First-principles data

* Mn11Cu7O24 (space group P1): r2SCAN+U volume of the conventional unit cell (Z = 1) 437.6 Å³
* Sn3Sb (space group Pmmm): GGA-PBEsol volume of the conventional unit cell 112.2 Å³, number of formula units Z 1
* In2Ag2TiZr (space group P-4m2): GGA-PBEsol volume of the conventional unit cell 127.3 Å³, number of formula units Z 1
* Bi2Pd2Ba3S (space group R-3m): r²SCAN volume of the conventional unit cell (hexagonal axes) 777.4 Å³, number of formula units Z 3, volume per atom 32.39 Å³
* HfCrF6 (space group P-1): r2SCAN+U volume of the conventional unit cell (Z = 1) 125.4 Å³, volume per atom 15.68 Å³
* Tl3TaSe6 (space group P1): r²SCAN volume of the conventional unit cell (Z = 2) 631.0 Å³
* GaPt3 (space group P4/mbm): r²SCAN volume of the conventional unit cell 239.4 Å³, number of formula units Z 4
* inverse spinel Al2NiO4 (space group Imma): r2SCAN+U+rVV10 volume of the conventional unit cell 258.7 Å³, number of atoms in the cell 28
* Hg2Cd3Zn5Se2Te8 (space group Pm): Stillinger-Weber (force field) volume of the conventional unit cell 594.8 Å³, number of formula units Z 1, volume per atom 29.74 Å³
* SnIn (space group Pm-3m): PW91 volume of the conventional unit cell 55.65 Å³, number of formula units Z 1
* TlTi2 (space group I4/mmm): HISS volume of the conventional unit cell (Z = 2) 109.4 Å³
* Nb4Cu4BiLiCs10Te20 (space group C2): r2SCAN+rVV10 volume of the conventional unit cell 3135 Å³, number of formula units Z 2
* CsLiS (space group P4/nmm): PET-OMAD-S (machine-learned potential) volume of the conventional unit cell 149.8 Å³, number of formula units Z 2, volume per atom 24.97 Å³
* V4Ti2CN5 (space group P3m1): GGA-PBEsol volume of the conventional unit cell (Z = 1) 106.2 Å³
* MnPSe3 (space group R-3): SCAN volume of the conventional unit cell (hexagonal axes, 30 atoms) 727.2 Å³
* Pt2Co5 (space group C2/m): MACE-MPA-0 (machine-learned potential) volume of the conventional unit cell (Z = 2) 174.8 Å³, volume per atom 12.49 Å³
* InPd2Cu (space group Fm-3m): r²SCAN volume of the conventional unit cell (16 atoms) 244.3 Å³
* AsPO4 (space group Pnma): r2SCAN+D4 volume of the conventional unit cell (24 atoms) 300.7 Å³, volume per atom 12.53 Å³
* Al2Ga4InAs7 (space group R3m): GGA-PBEsol volume of the conventional unit cell (hexagonal axes, Z = 3) 988.5 Å³, volume per atom 23.54 Å³
* IrCo2Cr (space group Ama2): r²SCAN volume of the conventional unit cell (Z = 4) 196.0 Å³
* GaAg2Ca (space group Pnma): r²SCAN volume of the conventional unit cell 331.7 Å³, number of formula units Z 4
* Bi2Hf6As (space group P-62m): r²SCAN volume of the conventional unit cell (9 atoms) 195.5 Å³, volume per atom 21.72 Å³
* Cu2BaGeS4 (space group P3_121): r²SCAN volume of the conventional unit cell (24 atoms) 519.1 Å³, volume per atom 21.63 Å³
* ZnSO4 (space group F-43m): SevenNet-l3i5 (machine-learned potential) volume of the conventional unit cell 483.1 Å³, number of formula units Z 4